{"compound": "α-Al₂O₃", "space_group": "R3̄c", "method": "r2SCAN+rVV10", "energy required to separate the solid into free neutral atoms [eV/atom]": 6.58, "experiment": "cohesive energy = 6.38 eV per atom (rhombohedral, atomization enthalpy at 298 K, thermochemical cycle)"}